Computed values

r2SCAN run on (311) monoclinic Nd2HgO4 surface [#12], NdO termination above O, from the bulk band edges (remark: 4f levels left out) finished: surface IP = 5.18 eV
PBEsol run on Ba3P2O8 [R-3m], Sc substituting for Ba (6-fold site), 8.33% Sc (remark: doubtful: the cells may differ in a second way, such as a distortion that only some of them made, so their differences needn't come from the stated change) finished: calculated widest gap in the density of states around EF = 4.550 eV, calculated gap between the highest occupied and lowest unoccupied levels = 0.076 eV
BLYP run on matlockite-type bismuth(III) oxyiodide (remark: it relaxed far from the starting structure; the highest of several in any direction) finished: νLO(Γ) = 443 cm-1
r2SCAN run on SrAg2MgF6 [P21/c] finished: elastic stiffness constant C11 = 98.7 GPa, elastic stiffness constant C12 = 70.3 GPa, elastic stiffness constant C13 = 52.5 GPa, elastic stiffness constant C22 = 114 GPa, elastic stiffness constant C23 = 53.3 GPa, elastic stiffness constant C33 = 108 GPa
r2SCAN run on La3NS3 [Pnma] finished: rms displacement of S along the a axis at 298 K = 0.103 angstrom, root-mean-square displacement of sulfur atoms along b at 298 K = 0.095 angstrom, S c-axis RMS displacement at 298 K = 0.101 angstrom
r2SCAN run on tetragonal Mo4Cr [#87] finished: Fermi-level DOS projected onto Mo 4d orbitals (per eV per Mo atom) = 0.30, Fermi-level DOS projected onto Cr 3d orbitals (per eV per Cr atom) = 0.46
r2SCAN run on langasite-type La3Ga5HfO14 finished: highest phonon frequency ω_max = 757 cm-1, ⟨ωph⟩ = 342 cm-1, first-moment Debye temperature = 656 K, width of the largest phonon bandgap = 18 cm-1, zero-point energy (ZPE) = 63.6 meV per atom, gravimetric heat capacity at constant volume (298 K) = 0.380 J g⁻¹ K⁻¹
rev-vdW-DF2 run on monoclinic CuInBr4 [#12], ε_biax = +2.4% in the (100) plane finished: volume per atom = 27.8 A^3/atom